With r2SCAN+rVV10 shifted to the HSE06 gap, we obtain for Ag₂RuO₂F₄ (C2/m) a theoretical onset above band gap of 0.10 eV, an onset of direct absorption at 10 per μm of 2.10 eV and an efficiency of an ideal solar cell 0.5 μm thick by direct absorption of 20.1 %.